Simulation summary

hexagonal SrY3 [P-6m2] by r²SCAN => hyperbolic bandwidth 0.00 eV, average interband ε₂ between 800 and 2500 nm 27
tetragonal Ca2SbAs2 [P4/mbm] by r2SCAN+rVV10 => hyperbolic bandwidth 0.03 eV, average interband ε₂ between 800 and 2500 nm 35
CaMgGa6 [Pmm2] by r²SCAN => hyperbolic bandwidth 0.00 eV, average interband ε₂ between 800 and 2500 nm 54
monoclinic PdAuZn4 [C2/m] by r²SCAN => hyperbolic bandwidth 0.00 eV, average interband ε₂ between 800 and 2500 nm 34
Sc6NiAl2 [P-62m] by r²SCAN => hyperbolic bandwidth 0.00 eV, average interband ε₂ between 800 and 2500 nm 29
rhombohedral Mg4PtAu2 [R-3m] by r²SCAN => hyperbolic bandwidth 0.00 eV, average interband ε₂ between 800 and 2500 nm 34
SrZn3Al [I4mm] by r²SCAN => hyperbolic bandwidth 0.00 eV, average interband ε₂ between 800 and 2500 nm 30
orthorhombic TaNb2Pd [Cmmm] by r²SCAN => hyperbolic bandwidth 0.00 eV, average interband ε₂ between 800 and 2500 nm 55
SrCaMg2Bi4 [I4mm] by r2SCAN+rVV10 => hyperbolic bandwidth 1.25 eV, average interband ε₂ between 800 and 2500 nm 4.2
Ca2Pt9Al16 [Immm] by r²SCAN => hyperbolic bandwidth 0.00 eV, average interband ε₂ between 800 and 2500 nm 38
tetragonal SrZrPd2 [P4/mmm] by r²SCAN => hyperbolic bandwidth 0.00 eV, average interband ε₂ between 800 and 2500 nm 29
rhombohedral BaAuGa2 [R-3m] by r²SCAN => hyperbolic bandwidth 0.00 eV, average interband ε₂ between 800 and 2500 nm 27
tetragonal Nb2WMn [P4/mmm] by r²SCAN => hyperbolic bandwidth 0.00 eV, average interband ε₂ between 800 and 2500 nm 58
orthorhombic Ca2Ag4Al5 [Fmmm] by r²SCAN => hyperbolic bandwidth 0.00 eV, average interband ε₂ between 800 and 2500 nm 45
monoclinic ordered AgGa1.5Al0.5 [C2/m] by r²SCAN => hyperbolic bandwidth 0.00 eV, average interband ε₂ between 800 and 2500 nm 80
MgZn6Ga6 [Immm] by r²SCAN => hyperbolic bandwidth 0.00 eV, average interband ε₂ between 800 and 2500 nm 125